Calculated properties

Compound	Space group	Functional	Magnetic moment [μB/formula unit]
MgAl14O18(NO3)2(OH)6	P-1	r2SCAN+rVV10	0.00